DFT results

| Compound | Theory | Work of separation W_sep [J/m2] | d_min (film–substrate) [Å] | Interface dipole barrier [eV] |
|---|---|---|---|---|
| Pm-3m CsPbBr3(110) on R-3m B6P(10-11) | r2SCAN+rVV10 | 1.24 | 2.04 | -1.82 |
| Pcca BiGaO3(100) on Pmc21 ScAlN2(010) [wurtzite (10-10)] | r2SCAN+rVV10 | 2.35 | 2.03 | 1.12 |